DFT results

cubic NdHg(111)/trigonal ZrS$_{2}$(0001) interface by r²SCAN+rVV10 -> minimum atom–atom distance between film and substrate 2.71 Å, interface dipole -2.77 eV
ReOs3Si4 (R3) by r2SCAN -> bulk modulus B$_{0}$ 236 GPa
triclinic Hf$_{4}$Rb$_{4}$Ge$_{3}$O$_{16}$ (P1, #1) by r²SCANh -> total magnetic moment per atom 0.00 μB per atom
columbite-type MgV2O6 (Pbcn), Cl on O's site, site 8d at 0.1 0.4 0.05, in the growth that favours it most by r²SCAN with HSE06 band edges (remark: further charges may be stable) -> formation energy (charge +1, Fermi level at VBM) -0.04 eV, formation energy (charge 0, Fermi level at VBM) 2.59 eV
(111) monoclinic CdAg$_{2}$GeTeSe$_{3}$ surface (Cm, #8), terminated by Se over Ge, Se and Ag, from the bulk band edges by r²SCAN+rVV10 -> surface electron affinity (EA) 5.10 eV
monoclinic PdCd$_{2}$Rb$_{2}$Br$_{8}$ (C2/m, #12) by HSE06 -> calculated band gap 2.86 eV
trigonal Bi$_{2}$PtPd (P-3m1, #164) by r2SCAN -> R(450 nm) 59 %, R(550 nm) 67 %, R(633 nm) 71 %, R(650 nm) 72 %
orthorhombic Sc$_{4}$As$_{3}$S (Cmmm, #65) by r2SCAN -> stiffness coefficient c$_{11}$ 177 GPa, stiffness coefficient c$_{12}$ 34.9 GPa, stiffness coefficient c$_{13}$ 70.3 GPa, stiffness coefficient c$_{22}$ 216 GPa, stiffness coefficient c$_{23}$ 35.9 GPa, stiffness coefficient c$_{33}$ 177 GPa
Tm(SeO3)F (P21/c) by r2SCAN -> Pugh's ductility index (B/G) 1.50, longitudinal acoustic velocity 4.62 km s⁻¹, S-wave velocity V$_{S}$ 2.74 km s⁻¹, average elastic wave velocity v$_{m}$ 3.04 km s⁻¹, Θ$_{D}$ 385 K, κ$_{min}$ 1.0 W m-1 K-1
tetragonal Sn$_{2}$ZnHgSb$_{4}$ (I-4, #82) by PET-OMAD-S (machine-learned potential) (remark: without LO-TO splitting) -> highest Γ-point phonon frequency 189 cm-1
tetragonal AgBaS$_{2}$ (P4/mmm, #123) by r²SCAN+rVV10 -> solar energy absorption of an opaque layer 60 %, hyperbolic window width 0.94 eV, average interband ε₂ between 800 and 2500 nm 3.5
Ca₂ScTaO₆ (I4/m) by AM05 (remark: without LO-TO splitting) -> highest Γ-point phonon frequency 846 cm-1
tetragonal In$_{5}$PdSc (P4/mmm, #123) by PBEsol -> E$_{f}$ -0.39 eV atom⁻¹
NaCaHgSb (F-43m) by mTASK -> harmonic mean of the directional hole effective masses 0.172 m₀
cubic Pa$_{3}$PbRb$_{4}$O$_{12}$ (Im-3m, #229) by r2SCAN -> Re ε$_{r}$ at 633 nm wavelength 3.5, ε″(633 nm) 0.49
tetragonal AlGa$_{4}$Zn$_{3}$Y$_{2}$ (P-4m2, #115) by r2SCAN -> wavelength of the dip in reflectivity 450 nm, reflectance at the local minimum of the reflection spectrum 56 %